r²SCAN run on tetragonal LaMnCuGe2 (I-4m2) finished: E above hull = 20 meV atom⁻¹, E_coh = 4.37 eV/atom, DOS at the Fermi level = 0.39 per eV per atom, bare Sommerfeld coefficient = 4.60 mJ/(mol K²), density = 7.06 g/cc